Simulation summary

We ran r²SCAN on KNaCu2Se2 (P-3m1) (-3% biaxial strain in the (0001) plane) (remark: without LO-TO splitting) and found that its highest Γ-point phonon frequency is 245 1/cm.

We ran PET-OMat-S (machine-learned potential) on intermetallic HfW₂Sn (P2₁/m) (remark: without LO-TO splitting) and found that its highest Γ-point phonon frequency is 222 1/cm.